Simulation summary

Zn₂₉PdO₃₀ (Cm) by DFT (r2SCAN) -> total spin moment 0.00 μB/formula unit
BeB2N2 (R-3m) by DFT (r2SCAN) -> total spin moment 0.00 μB/formula unit